With DFT-HSE06, we obtain for Sb on Si's site next to a vacancy of Ge in zinc-blende SiGe [F-43m] (an ordered alloy) (remark: Sb_Si–v_Ge(-1) can rearrange into a lower defect; Sb_Si–v_Ge(-2) can rearrange into a lower defect; Sb_Si–v_Ge can rearrange into a lower defect) a (1-/2-) defect level above the top of the valence band of 1.01 eV and a (1-/2-) defect level below the bottom of the conduction band of 0.08 eV.